When chromium uranate in #60 is calculated with r2SCAN+U and HSE06, the band center of the strongest IR absorption is 455 1/cm, the integrated molar absorption coefficient of the strongest IR band is 2001 km/mol, the infrared intensity sum is 7006 km/mol and the highest longitudinal-optic (LO) polar mode frequency is 732 1/cm.
We ran DFT (r2SCAN) on ordered MgSe₀.₅S₀.₅ in #156 (for T = 300 K) and found that its median free path of the heat carriers is 78 nm, its median group velocity vg of the heat carriers is 2.5 km s⁻¹ and its median lifetime of heat-carrying phonons is 31 ps.
We ran DFT (r2SCAN) on the Mo₃Al₈ (401) surface in #12 (outermost layer Mo₃Al₈, subsurface Mo₃Al₈) and found that its workfunction is 4.33 eV.
When Fe₆NiP₄ in #187 is calculated with r2SCAN + spin-orbit coupling, the orbital moment μL of Ni for spins parallel to the c axis is 0.006 μB.
When a neutral Mg-on-Sc antisite (site 1 of 2) in Mg3Sc2SiO8 in Cm (28-atom cell, from the pure elements) is calculated with N12 (remark: doubtful: it includes the strain energy of another functional's geometry), the defect formation enthalpy ΔHf is 4.82 eV.
We ran hybrid DFT (HSE06) on CdGaIO₆ in #163 and found that its calculated band gap is 3.43 eV.
When the Be₆BCl₃F₁₂ (0001) surface in #160 is calculated with DFT (r2SCAN), the surface energy γ is 0.48 J/m².
When the (11-20) surface of Sr4OCl6 in P63mc (ending in Cl (out of SrCl2) over SrCl (out of SrCl2) and Sr2OCl2) is calculated with r2SCAN+rVV10, the Δz of surface Cl (positive away from the slab center) is -0.07 Å.
When P3m1 CuScS2(11-20) on F-43m InP(110) is calculated with r2SCAN+rVV10 with HSE06 band edges, the valence band step from InP to CuScS₂ is 0.28 eV and the conduction band step from InP to CuScS₂ is 0.75 eV.
We ran r2SCAN+rVV10 on the (111) surface of rock-salt ScSb in Fm-3m (ending in half a plane of Sc over Sb) and found that its half the trace of the surface stress tensor (tensile positive) is -0.9 N/m.
We ran r2SCAN+rVV10 on IBr₄ in #1 and found that its E above hull is 24 meV/atom, its cohesive energy Ec is 1.49 eV atom⁻¹, its mass per unit volume is 4.18 g/cm³ and its SOC-corrected formation energy is -0.012 eV atom⁻¹.
When Ba3In2(HPO3)6 in R-3 is calculated with DFT (r2SCAN), the average volume of barium atoms by Bader partitioning is 25.2 Å^3, the average volume of indium atoms by Bader partitioning is 11.1 Å^3, the average volume of hydrogen atoms by Bader partitioning is 10.4 Å^3, the average volume of phosphorus atoms by Bader partitioning is 3.6 Å^3 and the average volume of oxygen atoms by Bader partitioning is 16.3 Å^3.